GaNb2S4 [Imm2] by r2SCAN => unscreened free-carrier plasma energy ħω_p 2.49 eV, lowest principal unscreened plasma frequency 1.51 eV, lowest bulk plasmon energy 19.94 eV, fraction of incident sunlight absorbed by an opaque specimen 67 %, luminous transmittance of a 10 nm thick film 42 %, spectral width of the indefinite-permittivity range 0.00 eV